Calculated properties

r²SCAN with spin–orbit coupling gives positive charge carriers (holes) in ordered Cd0.25Zn0.75S (space group P-43m) a maximum PF/τ at room temperature of 18 ×10¹⁰ W/(m K² s), a maximum PF/τ at 600 K of 51 ×10¹⁰ W/(m K² s) and a maximum PF/τ at 900 K of 88 ×10¹⁰ W/(m K² s).

HSE06 with spin–orbit coupling gives electrons as charge carriers in BiSb3S6 (space group P2_1/m) a maximum PF/τ at room temperature of 4.2 ×10¹⁰ W/(m K² s), a maximum PF/τ at 600 K of 9.1 ×10¹⁰ W/(m K² s) and a maximum PF/τ at 900 K of 14 ×10¹⁰ W/(m K² s).

r²SCAN with spin–orbit coupling gives electrons as charge carriers in BaHfN2 (space group P4/nmm) a maximum PF/τ at room temperature of 7.0 ×10¹⁰ W/(m K² s), a maximum PF/τ at 600 K of 18 ×10¹⁰ W/(m K² s) and a maximum PF/τ at 900 K of 36 ×10¹⁰ W/(m K² s).

r²SCAN with spin–orbit coupling gives electrons in Bi2Te3 (space group R3m) (remark: The undoped crystal's own electrons and holes change the coefficient by 10 μV/K or more up to 10¹⁸ per cm³ at 300 K, up to 10¹⁹ at 600 K and up to 10²⁰ at 900 K, and the second set's often at heavier doping and lower temperature too. Those values hang on the gap, and on giving electrons and holes the same relaxation time. r2SCAN usually makes a gap too narrow. HSE06 gives these bands a gap of 0.25 eV) a maximum PF/τ at room temperature of 5.4 ×10¹⁰ W/(m K² s) and a maximum PF/τ at 600 K of 13 ×10¹⁰ W/(m K² s).

r²SCAN with spin–orbit coupling predicts that holes in InO (space group I4/mmm) has a maximum PF/τ at room temperature of 16 ×10¹⁰ W/(m K² s), a maximum PF/τ at 600 K of 34 ×10¹⁰ W/(m K² s) and a maximum PF/τ at 900 K of 52 ×10¹⁰ W/(m K² s).

r²SCAN with spin–orbit coupling gives electrons as charge carriers in AgCuZnSnSe4 (space group I-4) (remark: The undoped crystal's own electrons and holes change the coefficient by 10 μV/K or more up to 10¹⁸ per cm³ at 600 K and up to 10¹⁹ at 900 K, and the second set's often at heavier doping and lower temperature too. Those values hang on the gap, and on giving electrons and holes the same relaxation time. r2SCAN usually makes a gap too narrow. HSE06 gives these bands a gap of 0.75 eV) a maximum PF/τ at room temperature of 3.6 ×10¹⁰ W/(m K² s), a maximum PF/τ at 600 K of 12 ×10¹⁰ W/(m K² s) and a maximum PF/τ at 900 K of 22 ×10¹⁰ W/(m K² s).

r²SCAN with spin–orbit coupling gives electrons as charge carriers in InGaAlSb3 (space group Imm2) (remark: The undoped crystal's own electrons and holes change the coefficient by 10 μV/K or more up to 10¹⁸ per cm³ at 900 K, and the second set's often at heavier doping and lower temperature too. Those values hang on the gap, and on giving electrons and holes the same relaxation time. r2SCAN usually makes a gap too narrow. HSE06 gives these bands a gap of 0.72 eV) a maximum PF/τ at room temperature of 14 ×10¹⁰ W/(m K² s), a maximum PF/τ at 600 K of 35 ×10¹⁰ W/(m K² s) and a maximum PF/τ at 900 K of 58 ×10¹⁰ W/(m K² s).

r²SCAN with spin–orbit coupling gives electrons as charge carriers in B3 BeTe a maximum PF/τ at room temperature of 12 ×10¹⁰ W/(m K² s), a maximum PF/τ at 600 K of 33 ×10¹⁰ W/(m K² s) and a maximum PF/τ at 900 K of 66 ×10¹⁰ W/(m K² s).